With a dielectric-dependent hybrid with spin–orbit coupling, we obtain for the KTaO₃–AgTa₀.₂₅Sb₀.₇₅O₃ heterointerface, strained to KTaO₃ (001) a VBM of the first layer relative to the second layer of -0.752 eV, a calculated energy gap of the first layer of 3.775 eV and a calculated energy gap of the second layer of 1.882 eV.

Calculations on Pt8Cu2Sn (C2/m) with r²SCAN yield a density of states at the Fermi energy including spin-orbit interaction of 0.71 per eV per atom.

Calculations on tetragonal TiTaMo₂Ge₂ (P4mm) with SevenNet-0 (machine-learned potential) yield a min. optical phonon freq. at Γ (imag. as negative) of 69.76 cm^-1.

With r²SCAN+rVV10, we obtain for hexagonal Cs₆MoP₄ (P6₃mc) an E_f of -0.6 eV per atom.

Calculations on orthorhombic Sc₂RhSn₆ (Cmmm) with r²SCAN yield a Bader partial charge averaged over Sc sites of 1.44 e, a Bader partial charge averaged over Rh sites of -0.95 e and a Bader partial charge averaged over Sn sites of -0.32 e.

With r²SCANh, we obtain for monoclinic MgBe₂Te₃ (Cc) a calculated lowest direct bandgap of 3.27 eV, a bandgap calculated with spin–orbit coupling (SOC) of 2.66 eV, a density of 4.54 g/cm3 and a ΔE vs. competing phases of 46 meV atom⁻¹.

Calculations on tetragonal Cs₂NaTaSe₄ (I4̄2m) with PBEsol yield a mean high-frequency relative permittivity of 4.469, a directionally averaged long-wavelength refractive index of 2.114 and a Δn (ne − no) of -0.031.

Calculations on tetragonal W₂IrNi (P4/mmm) with PET-OMAD-S (machine-learned potential) (remark: without LO-TO splitting) yield a highest-frequency Γ mode without LO–TO splitting of 222 cm^-1.